DFT results

Crystal & Symmetry & Method & Atomic volume [Å³/atom] \\
\hline
CaV$_3$O$_6$ & P4$_2$/nmc, tetragonal & r2SCAN+U & 10.4 \\
Mg$_4$ZnCdAs$_4$ & Cm, monoclinic & PET-OMat-S (machine-learned potential) & 21.3 \\